compound; symmetry; method; remark; result
KLiB2O4; I-4; DFT-r2SCAN; -; "unit cell volume 144.7 Å³; number of formula units Z 2"
La2CoGaO6; R-3; r2SCAN+U; -; "unit cell volume (hexagonal axes) 340.8 Å³; number of formula units Z 3"
Cs2AgBiCl6 double perovskite; Fm-3m; DFT (LDA); -; "unit cell volume (40 atoms) 1152 Å³; volume per atom 28.81 Å³"
fluorite-type NiSi2; -; GFN1-xTB (tight binding); -; "unit cell volume 179.6 Å³; number of formula units Z 4"
alpha-BeSO4; -; DFT (LDA); -; unit cell volume (Z = 2) 134.6 Å³
V2MoCr; F-43m; DFT-PBEsol; -; "unit cell volume 208.0 Å³; number of atoms in the cell 16"
CoNiB2; Pmc21; DFT-PBE; -; "unit cell volume 63.47 Å³; number of atoms in the cell 8; volume per atom 7.933 Å³"
Mg5ZnTe6; P-31m; DFT-PBEsol; -; "unit cell volume 303.7 Å³; number of atoms in the cell 12"
Heusler TiRu2Al; Fm-3m; MACE-MPA-0 (machine-learned potential); -; "unit cell volume (Z = 4) 228.0 Å³; volume per atom 14.25 Å³"
Pb2WO5; C2/m; DFT-r2SCAN; -; "unit cell volume (Z = 4) 556.1 Å³; volume per atom 17.38 Å³"
CsBa2Cr2F11; I4/mmm; DFT-PBE; -; "unit cell volume 573.4 Å³; number of atoms in the cell 32"
TiRhCo2; P4/mmm; DFT-PBEsol; -; "unit cell volume 47.75 Å³; number of atoms in the cell 4; volume per atom 11.94 Å³"
MgFeMo2O8; C2/m; r2SCAN+U; -; "unit cell volume 651.8 Å³; number of atoms in the cell 48; volume per atom 13.58 Å³"
ZrW; R-3m; DFT-r2SCAN; -; "unit cell volume (hexagonal axes) 1160 Å³; number of formula units Z 30; volume per atom 19.34 Å³"
Nb4GaC2P; P-6m2; PET-MAD-S 1.6 (machine-learned potential); -; "unit cell volume 113.0 Å³; number of atoms in the cell 8"
MAX-phase Nb2CGe; -; rSCAN; -; "unit cell volume 115.7 Å³; number of atoms in the cell 8"
KMnFeAs2; P42/mmc; DFT-r2SCAN; -; "unit cell volume 455.2 Å³; number of atoms in the cell 20"
CdZnTe2; P3m1; PET-OMAD-S (machine-learned potential); -; "unit cell volume 497.3 Å³; number of atoms in the cell 16"
Mn8CoGa; Pmn21; DFT-r2SCAN; -; "unit cell volume 281.6 Å³; number of formula units Z 2; volume per atom 14.08 Å³"
Mg2Cd2SeTe3; Pm; DFT-r2SCAN; -; "unit cell volume 261.1 Å³; number of formula units Z 1; volume per atom 32.64 Å³"
ScHf3Ir4; Pmmm; DFT-r2SCAN; -; unit cell volume (8 atoms) 137.2 Å³
Y2AlO4Cl; Pbcm; r2SCAN+rVV10; -; "unit cell volume 443.2 Å³; number of atoms in the cell 32"
Na2H2OS; Pm; SevenNet-l3i5+D3(BJ) (machine-learned potential); doubtful: it relaxed to a cell whose proportions differ from the given one's by over 8%; "unit cell volume 80.49 Å³; number of atoms in the cell 6"
Ge2Sc2S5; P-3m1; DFT (LDA); -; unit cell volume (9 atoms) 176.6 Å³